Calculated properties

1. LaCmO2Cl2 (space group P4mm): HSE06 calculated lowest direct bandgap 5.73 eV, calculated Eg^SOC 5.07 eV
2. NaKSeO4 (space group I-4): SevenNet-0 (machine-learned potential) elastic constant C44 6.11 GPa, Hill-averaged Poisson ratio 0.369, longitudinal sound velocity vl (polycrystalline) 3.727 km/s, shear sound speed (polycrystalline) 1.700 km/s, elastic-constant Debye temperature TD 205.9 K
3. MgBeTe2 (space group Pmn21): r²SCAN and r²SCAN+rVV10 static dielectric constant 8
4. Hf3P4 (space group I-43d): r²SCAN+rVV10 theoretical density 9.21 g/cm^3, energy above the lowest-energy combination of other phases 151 meV per atom, crystal binding energy relative to isolated atoms 6.02 eV atom⁻¹, DOS at the Fermi level 0.10 per eV per atom